* La3Ga [P63/mmc, no. 194]: DFT (r2SCAN) E above hull 31 meV atom⁻¹, atomisation energy per atom 4.01 eV per atom, N(E_F) 1.13 per eV per atom, bare linear specific-heat coefficient γ_b 10.64 mJ/(mol K²), calculated density 6.72 g/cm³
* NbFe4Ni15 [P4/mmm, no. 123]: DFT (r2SCAN) E above hull 19 meV atom⁻¹, atomisation energy per atom 4.89 eV per atom, N(E_F) 0.57 per eV per atom, bare linear specific-heat coefficient γ_b 26.8 mJ/(mol K²), calculated density 8.95 g/cm³